Computed values

compound & symmetry & method & result \\
\hline
Zr3Mn8Zn & P3m1 & r2SCAN & cell volume V 191.6 Å³; number of formula units Z 1; volume per atom 15.97 Å³ \\
Al1 As4 Ga3 & P$\bar{4}$m2 & PBEsol & cell volume V (8 atoms) 184.1 Å³ \\
As2 La6 P1 Sb3 & C2/m & HISS & cell volume V 764.6 Å³; number of atoms in the cell 24; volume per atom 31.86 Å³ \\
Cr2 O8 Rb1 Tl1 & P$\bar{3}$ & r2SCAN & cell volume V (12 atoms) 197.3 Å³ \\